PBEsol+DMFT gives IrRh$_2$Zn in No. 119 an electronic specific-heat coefficient γ of 6.936 mJ/(mol K²).